DFT results

- Fe₃CoAs₂ (space group P4mm, #99): DFT (r2SCAN) largest atomic moment 2.91 μB, magnetisation 0.00 T, size of the spin polarisation at Fermi level 0.0 %, lead of parallel spins over the best other order -14 meV per magnetic atom
- LiTi2In (space group I4/mmm): DFT (r2SCAN) largest atomic moment 0.99 μB, magnetisation 0.00 T, size of the spin polarisation at Fermi level 0.0 %, lead of parallel spins over the best other order -0.6 meV per magnetic atom
- Ca₂Cr₂Ge₂C (space group I4/mmm, #139): r2SCAN+rVV10 largest atomic moment 2.06 μB, magnetisation 0.39 T, size of the spin polarisation at Fermi level 84 %, lead of parallel spins over the best other order 10 meV per magnetic atom
- LaAc₃Fe₄O₁₂ (space group P4₂/mmc, #131): r2SCAN+U largest atomic moment 3.91 μB, magnetisation 0.00 T, lead of parallel spins over the best other order -271 meV per magnetic atom
- CsCoP (space group P4/nmm, #129): r2SCAN+rVV10 (remark: the magnetic order is undecided) largest atomic moment 0.42 μB, magnetisation 0.05 T, size of the spin polarisation at Fermi level 30 %, lead of parallel spins over the best other order 0.0 meV per magnetic atom
- Al₃V₃O₈ (space group R3̄m, #166): r2SCAN+U largest atomic moment 2.07 μB, magnetisation 0.00 T, lead of parallel spins over the best other order -166.2 meV per magnetic atom
- MnCu4Sb2 (space group R-3m): r2SCAN+rVV10 largest atomic moment 4.20 μB, magnetisation 0.43 T, size of the spin polarisation at Fermi level 27 %, lead of parallel spins over the best other order 18 meV per magnetic atom
- Ca₁₂Ni₆Ga (space group Im3̄, #204): DFT (r2SCAN) largest atomic moment 0.26 μB, magnetisation 0.06 T, size of the spin polarisation at Fermi level 28 %, lead of parallel spins over the best other order 44.2 meV per magnetic atom
- YOsO4 (space group P2/c): DFT (r2SCAN) largest atomic moment 1.15 μB, magnetisation 0.00 T, lead of parallel spins over the best other order -205 meV per magnetic atom
- CuNi(TeO₃)₂ (space group P2₁/m, #11): DFT (r2SCAN) largest atomic moment 1.61 μB, magnetisation 0.00 T, lead of parallel spins over the best other order -18.5 meV per magnetic atom
- MnGeF₆ (space group R3̄, #148): DFT (PBEsol) largest atomic moment 4.16 μB, magnetisation 0.00 T, lead of parallel spins over the best other order -10 meV per magnetic atom
- Mn₄Fe₁₁Ga₅ (space group P4/mmm, #123): DFT (r2SCAN) largest atomic moment 3.16 μB, magnetisation 1.86 T, size of the spin polarisation at Fermi level 66 %, lead of parallel spins over the best other order 10 meV per magnetic atom
- NaMnSi2O6 (space group C2/c): DFT (PBE) largest atomic moment 3.16 μB, magnetisation 0.00 T, lead of parallel spins over the best other order -6 meV per magnetic atom
- TlCuMn₂Te₄ (space group Imma, #74): r2SCAN+rVV10 largest atomic moment 4.33 μB, magnetisation 0.44 T, size of the spin polarisation at Fermi level 62 %, lead of parallel spins over the best other order 5 meV per magnetic atom
- NiPdO₂ (space group R3̄m, #166): DFT (r2SCAN) (remark: the magnetic order is undecided) largest atomic moment 1.03 μB, magnetisation 0.29 T, size of the spin polarisation at Fermi level 74 %, lead of parallel spins over the best other order 1 meV per magnetic atom
- FeNiP (space group P-62m): DFT (r2SCAN) largest atomic moment 1.52 μB, magnetisation 0.00 T, size of the spin polarisation at Fermi level 0.0 %, lead of parallel spins over the best other order -20 meV per magnetic atom
- copper iron selenide (space group R3m, #160): r2SCAN+rVV10 largest atomic moment 3.33 μB, magnetisation 0.00 T, size of the spin polarisation at Fermi level 0.0 %, lead of parallel spins over the best other order -292.5 meV per magnetic atom
- MnCoP (space group P6̄2m, #189): DFT (r2SCAN) largest atomic moment 3.15 μB, size of the spin polarisation at Fermi level 49 %
- Mn₃CrWN₅ (space group P2₁, #4): r2SCAN+rVV10 largest atomic moment 3.67 μB, magnetisation 0.19 T, size of the spin polarisation at Fermi level 100 %, lead of parallel spins over the best other order -211 meV per magnetic atom
- EuAu3 (space group Cmcm): DFT (r2SCAN) largest atomic moment 6.76 μB, magnetisation 0.00 T, size of the spin polarisation at Fermi level 0.0 %, lead of parallel spins over the best other order -4 meV per magnetic atom
- MnCoAs (space group Pnma): DFT (r2SCAN) largest atomic moment 3.69 μB, magnetisation 0.90 T, size of the spin polarisation at Fermi level 7 %, lead of parallel spins over the best other order 31 meV per magnetic atom
- ThAl (space group Cmcm, #63): r2SCAN+rVV10 (remark: the magnetic order is undecided) largest atomic moment 0.15 μB, magnetisation 0.10 T, size of the spin polarisation at Fermi level 20 %, lead of parallel spins over the best other order 7 meV per magnetic atom
- MgFeNi₆C (space group F4̄3m, #216): DFT (r2SCAN) largest atomic moment 3.44 μB, magnetisation 0.66 T, size of the spin polarisation at Fermi level 5 %, lead of parallel spins over the best other order 7 meV per magnetic atom
- Pb₄Ta₂TeSe₃ (space group R3m, #160): r2SCAN+rVV10 (remark: the magnetic order is undecided) largest atomic moment 0.11 μB, magnetisation 0.01 T, size of the spin polarisation at Fermi level 4 %, lead of parallel spins over the best other order 1 meV per magnetic atom